Calculated properties

Compound	Space group	Functional	Result
Ge1 Ni2 Pt2 Si3	I4mm, #107	PET-OMat-S (machine-learned potential)	volume of the unit cell 219.3 Å³; number of atoms in the cell 16
Ag1 Ti4	I4/mmm, #139	EAM (force field)	volume of the unit cell 179.1 Å³; number of atoms in the cell 10
K2PbO3	Cmcm	PBEsol	volume of the unit cell (Z = 4) 448.2 Å³
In1 Pd3	Pm-3m, #221	MS2	volume of the unit cell (4 atoms) 62.72 Å³
Li2ZrPtSb2	P-4m2	r2SCAN+rVV10	volume of the unit cell (6 atoms) 126.5 Å³
Au1 Cu5 In2	I4/mmm, #139	r2SCAN	volume of the unit cell (16 atoms) 234.6 Å³; volume per atom 14.66 Å³
Al3 Li1 S8 V2	Imm2, #44	r2SCAN	volume of the unit cell (Z = 2) 503.2 Å³
Cu2 Ga5 In1 P4 S4	I-42m, #121	PET-OMAD-S (machine-learned potential)	volume of the unit cell 633.2 Å³; number of formula units Z 2; volume per atom 19.79 Å³
Ni3 Pd1 Si8	Pm-3m, #221	PET-OMAD-S (machine-learned potential)	volume of the unit cell (Z = 1) 165.5 Å³
Cd3 Mg3 O8 Zn2	P4mm, #99	r2SCAN	volume of the unit cell 176.4 Å³; number of formula units Z 1
calcite-type scandium orthoborate	-	r2SCAN+rVV10	volume of the unit cell (hexagonal axes, 30 atoms) 298.2 Å³; volume per atom 9.940 Å³
Hf2 N3 Ti2	I4/mmm, #139	MACE-MPA-0 (machine-learned potential)	volume of the unit cell 171.3 Å³; number of formula units Z 2
Ge1 O2 Pb1 Te1	I4mm, #107	PBEsol	volume of the unit cell (Z = 2) 179.6 Å³; volume per atom 17.96 Å³
CoPd7	Fm-3m	HSE06	volume of the unit cell 472.8 Å³; number of atoms in the cell 32
Nb1 W1	Cmmm, #65	revPBE	volume of the unit cell 68.74 Å³; number of atoms in the cell 4
Ba1 Ge1 Mg1	P4/nmm, #129	LDA	volume of the unit cell 161.1 Å³; number of atoms in the cell 6